{"compound": "LuPo", "space_group": "Fm-3m", "method": "optB88-vdW", "calculated band gap [eV]": 0.00}
{"compound": "γ-InSe", "space_group": "R3m", "system": "-2.4% equibiaxial strain in (10-10)", "method": "GLLB-SC", "calculated band gap [eV]": 1.01, "measured": "unstrained InSe (rhombohedral, R3m): band gap 1.32 eV (indirect)"}